SiP in No. 160; r2SCAN+D3(BJ)+SOC; cell volume V (hexagonal axes, Z = 6) 243.8 Å³
SnTiN2 in Ima2; PET-OMAD-S (machine-learned potential); cell volume V 236.1 Å³; number of atoms in the cell 16; volume per atom 14.76 Å³
Mg$_5$FeCl$_{12}$ in No. 12; r2SCAN+U+rVV10; cell volume V 792.7 Å³; number of formula units Z 2
Fe3RuAl12 in Amm2; SevenNet-0 (machine-learned potential); cell volume V (32 atoms) 518.5 Å³
Ti$_3$Ni$_7$Al$_5$ in No. 160; PBE; cell volume V (hexagonal axes, 45 atoms) 598.0 Å³
CdSiN$_2$ in No. 187; LDA; cell volume V 53.96 Å³; number of atoms in the cell 4
InGaTeSe in No. 10; r2SCAN; cell volume V 309.9 Å³; number of formula units Z 3
Co2Si in Fm-3m; r2SCAN; cell volume V 143.2 Å³; number of atoms in the cell 12; volume per atom 11.93 Å³
HfTiAs2 in P-3m1; r2SCAN; cell volume V 75.84 Å³; number of formula units Z 1
ReOCl$_3$ in No. 10; r2SCAN; cell volume V 223.6 Å³; number of formula units Z 2
NiO$_2$ in No. 227; PBE; cell volume V 508.9 Å³; number of atoms in the cell 48
SnWO$_5$ in No. 107; PBEsol; cell volume V 265.7 Å³; number of formula units Z 2; volume per atom 18.98 Å³